Computed values

According to r2SCAN, AuZrMg2 (P4_2/mmc) has a V/N of 20 Å³/atom. At the HSE06 level, a (110) slab of GaHg2CuS4 (I-4) (top layer a half-occupied layer of CuHg, then S, from the bulk band edges) shows a surface electron affinity of 5.6 eV. At the r2SCAN level, MgZnSeS (P3m1) shows an electron effective mass mn* (density of states) of 0.21 m_0, an effective DOS Nc (T = 300 K) of 2.4e+18 cm⁻³, an energy distance from the lowest conduction band to the next of 2.26 eV, a hole effective mass of 1.5 m_0, a valence band DOS mass of 2.8 m_0 and a VB effective density of states at 300 K of 1.2e+20 cm⁻³. At the r2SCAN level, Cu8Pt (I4/mmm) shows a net magnetization of 0.0 μ_B/atom. At the PET-OMat-S (machine-learned potential) level, B7N2P5 (I-4m2) (remark: without LO-TO splitting) shows a highest Γ-point phonon frequency of 892 cm^-1. At the r2SCAN level, Ag13Mg3 (P4mm) shows a CIELAB lightness L* of 97, a colour parameter a* of -8, a b* coordinate in CIELAB colour space of 22 and a CIELAB chroma C* of 23. According to r²SCAN+rVV10 with HSE06 band edges, a CaMg2Sb2(0001)/barium chloride (001) heterostructure has a valence band discontinuity ΔEv (positive if higher in the film) of 4.51 eV and a conduction band discontinuity ΔEc (positive if higher in the film) of -0.56 eV. According to r²SCAN+rVV10, SmKSe2 (R-3m) (at a temperature of 300 K) has a median mean free path (MFP) of heat-conducting phonons of 21 nm, a median velocity of the phonons responsible for heat conduction of 1.8 km s⁻¹ and a median lifetime of the phonons responsible for heat conduction of 12 ps. According to r2SCAN, Ga3Ru4Sc2 (C2/m) (remark: metallic, and in good metals electrons carry most of the heat) has a bulk/shear modulus ratio of 2.43, a longitudinal wave speed cL of 5.44 km s⁻¹, a shear wave velocity of 2.80 km s⁻¹, a mean sound velocity vm of 3.14 km s⁻¹, a Debye temperature θD of 378 K and a minimum lattice thermal conductivity of 1.0 W/mK. According to r2SCAN, Au17Ag9Sb (Imm2) has a density ρ of 15.43 g cm⁻³, a decomposition energy (negative if stable) of 24 meV atom⁻¹, an energy of cohesion of 3.25 eV/atom and a density of states at the Fermi level of 0.25 per eV per atom. At the r²SCAN+U level, Ni3CuO4 (Cmmm) shows a shortest Cu–O bond length of 2.00 angstrom and a shortest Ni–O bond length of 2.00 angstrom. According to r2SCAN, InIr3B2 (Pmma) has a CIELAB lightness L* of 73, a colour parameter a* of 0.00, a b* coordinate in CIELAB colour space of 2 and a CIELAB chroma C* of 2. According to r2SCAN, PdSrGe (P2_1/c) has a shortest Pd–Ge bond length of 2.44 angstrom and a shortest Sr–Pd bond length of 3.05 angstrom. According to r2SCAN, Y3Si2S8Br (C2/c) has a V/N of 22 Å³/atom. At the r²SCAN+rVV10 level, C20H16N2 (P2_1) shows a ΔHf of 0.0 eV/atom. According to r²SCAN+rVV10, C9H14N2O2S2 (P-1) has a shortest C–H bond length of 1.08 angstrom, a shortest C–O bond length of 1.21 angstrom, a shortest C–N bond length of 1.34 angstrom and a shortest C–S bond length of 1.67 angstrom. According to r²SCAN+rVV10, Fm-3m Rb2O(111) on Pn-3m SiC2N4(111) has a shortest nearest-neighbour distance across the interface of 1.58 angstrom. At the HSE06 + SOC level, electrons in Sr2Bi2O7 (Imma) shows a Seebeck coefficient at 300 K and a carrier concentration of 1e+18 cm⁻³ of -343 μV/K, a Seebeck coefficient at 300 K and a carrier concentration of 1e+19 cm⁻³ of -160 μV/K and a Seebeck coefficient at 300 K and a carrier concentration of 1e+20 cm⁻³ of -45 μV/K. According to rev-vdW-DF2, Rb6PdGe2S8 (C2/m) has a V/N of 30 Å³/atom. At the r2SCAN level, CuAgZn6 (P4/mmm) shows an imaginary dielectric function ε2 (interband only) at 0.5 eV of 41, an imaginary dielectric function ε2 (interband only) at 0.75 eV of 31, an imaginary dielectric function ε2 (interband only) at 1 eV of 15, an imaginary dielectric function ε2 (interband only) at 1.25 eV of 17, an imaginary dielectric function ε2 (interband only) at 1.5 eV of 29 and an imaginary dielectric function ε2 (interband only) at 2 eV of 30. According to r2SCAN, Ti2K6O7 (P2_1/c) has a powder SHG coefficient of 0.00 pm/V and a maximum second-order NLO coefficient d for co-polarized fundamental and SH waves of 0.00 pm/V. According to r²SCAN+D3(BJ)-ATM, RhLiNa2H6 (Fm-3m) has an orientationally averaged electronic relative permittivity εr,∞ of 3.874, a long-wavelength refractive index n∞ averaged over polarisation directions of 1.968 and an optical birefringence (extraordinary minus ordinary) of 0.000. According to r²SCAN+rVV10, a-B2O3-P2O5-SiO2 (molar ratio 43.8:21.5:34.7) (remark: a learned potential made the glass) has a κ_min (Cahill-Pohl, 300 K) of 0.98 W/mK, a Cahill-Pohl minimum thermal conductivity at high temperature of 1.1 W/mK, a longitudinal wave velocity of 4.98 km s⁻¹ and a transverse elastic wave velocity of 2.93 km s⁻¹. At the HSE06 level, a (110) slab of RuBiO4 (C2/c) (top layer O, then Bi, from the bulk band edges) shows a surface electron affinity of 5.2 eV.